We ran spin-polarised G0W0 from HSE06 on ZnFeO₂ (space group Pmc2₁) and found that its HSE06+G0W0 offset of the lowest empty d level above the conduction band minimum is 2.99 eV.